chalcopyrite ZnSiAs2 (I-42d)
functional: r2SCAN+D4
cell volume: 339.5 Å³
number of atoms in the cell: 16
volume per atom: 21.22 Å³

Ga4Al3Sb7 (R3m)
functional: PET-OMat-S (machine-learned potential)
cell volume V (hexagonal axes, Z = 3): 1264 Å³